Task: estimate the r2SCAN+rVV10 result for TaAs (101) deposited on Au (111), fit 2.
Answer: interfacial work of separation 2.27 J/m², shortest film–substrate distance 2.47 angstrom and work function of the film minus that of the substrate -0.621 eV